DFT results

Formula  Symmetry  Theory  Result
VRh  Cmmm  DFT-PBEsol  frequency of the lowest Γ-point optical mode (negative values denote imaginary frequencies) 140.0 1/cm; average linear thermal expansion coefficient at room temperature 8.048 ×10⁻⁶ K⁻¹; Grüneisen constant γ at room temperature 2.072; Cp (300 K) 48.06 J/(mol K); 298.15 K entropy 58.78 J/(mol K)
MgCdTe2  I-42d  DFT-PBEsol  frequency of the lowest Γ-point optical mode (negative values denote imaginary frequencies) 38.99 1/cm; direction-averaged optical dielectric constant 6.885; average linear thermal expansion coefficient at room temperature 3.282 ×10⁻⁶ K⁻¹; Grüneisen constant γ at room temperature 0.324; Cp (300 K) 95.76 J/(mol K); 298.15 K entropy 173.68 J/(mol K)
Mg3CaO4  Pmmm, orthorhombic  PET-OMAD-S (machine-learned potential)  frequency of the lowest Γ-point optical mode (negative values denote imaginary frequencies) 161.8 1/cm; average linear thermal expansion coefficient at room temperature 12.99 ×10⁻⁶ K⁻¹; Grüneisen constant γ at room temperature 1.750; Cp (300 K) 160.64 J/(mol K); 298.15 K entropy 134.16 J/(mol K)
Ba3STe2  P-3m1, trigonal  DFT-PBEsol  frequency of the lowest Γ-point optical mode (negative values denote imaginary frequencies) 56.04 1/cm; average linear thermal expansion coefficient at room temperature 14.40 ×10⁻⁶ K⁻¹; Grüneisen constant γ at room temperature 1.468; Cp (300 K) 149.52 J/(mol K); 298.15 K entropy 280.80 J/(mol K); direction-averaged optical dielectric constant 5.985